Simulation summary

DFT (r2SCAN) run on CaLa2Y (space group R-3m) finished: net spin moment = 0.0 Bohr magnetons per atom
revPBE0 run on MgCu2GeSe4 (space group I-42m), +3% uniaxial strain along [001] finished: theoretical bandgap = 1.8 eV
DFT (r2SCAN) run on Pb5Rh4 (space group Fmmm, no. 69) finished: avg. Bader charge (Rh) = -0.44 e, avg. Bader charge (Pb) = 0.35 e
r2SCAN+SOC run on Au3CaSn3 (space group P21/m, no. 11), (010) surface plane, slab thickness = 7.0 Å finished: electronic density of states near the Fermi level (within about 0.2 eV) = 0.272 states/eV per atom